Within GGA-PBEsol, orthorhombic SrLi₂Pt (No. 63) is found to have a cell volume per atom of 22 Å3/atom.